Formula & Space group & Functional & Result \\
\hline
AlHg2CuSe4 & I-4 & r2SCAN+rVV10 & theoretical least direct gap 0.15 eV; theoretical band gap with spin-orbit coupling 0.10 eV \\
GaScNa2Br6 & R3 & HSE & theoretical least direct gap 3.50 eV; theoretical band gap with spin-orbit coupling 3.37 eV \\
Ba3Zn2B3O9F & Pnma & HSE & theoretical least direct gap 5.27 eV; theoretical band gap with spin-orbit coupling 5.27 eV; density 4.69 g/cm³; energy above competing phases 12 meV/atom \\
IrRuBa3LiO9 & P63mc & r²SCAN & theoretical least direct gap 0.62 eV; theoretical band gap with spin-orbit coupling 0.58 eV \\
MnNiP2O7 & C2 & HSE & theoretical least direct gap 4.78 eV \\
C12H14MoO3Si & P-1 & r2SCAN+rVV10 & theoretical least direct gap 3.06 eV \\
C13H16BF2NO3 & P1 & HSE & theoretical least direct gap 3.18 eV; theoretical band gap with spin-orbit coupling 3.18 eV \\
KCaZnF6 & Imma & r²SCAN & theoretical least direct gap 0.66 eV \\
AlBeH5 & P21 & HSE & theoretical least direct gap 4.78 eV; theoretical band gap with spin-orbit coupling 4.78 eV \\
CdCeBr6 & C2/m & r2SCAN+rVV10 & theoretical least direct gap 1.21 eV \\
AgS2Cl & C2/m & HSE & theoretical least direct gap 1.10 eV; theoretical band gap with spin-orbit coupling 0.87 eV \\
LiUO2(AsO4)·4H2O & P4/n & r2SCAN+rVV10 & theoretical least direct gap 2.95 eV; theoretical band gap with spin-orbit coupling 2.61 eV \\